crystal; space group; method; states at the Fermi level [per eV per atom]
Ga3Bi2 intermetallic; R-3c; r2SCAN+rVV10; 0.34
FeRh4CuIn2 intermetallic; P4/mmm; DFT (r2SCAN); 0.31
YCu2Ga intermetallic; P63/mmc; DFT (r2SCAN); 0.57
gallium bismuth arsenide Ga2BiAs; I-42d; r2SCAN+rVV10; 0.001
Pd2VAl; P4/mmm; DFT (r2SCAN); 0.45
vanadium tin antimonide V12Sn3Sb; Pmmm; DFT (r2SCAN); 0.61
SrIr2Ga5 intermetallic; Immm; DFT (r2SCAN); 0.42
Ba2Au3Sb; Fmmm; DFT (r2SCAN); 0.32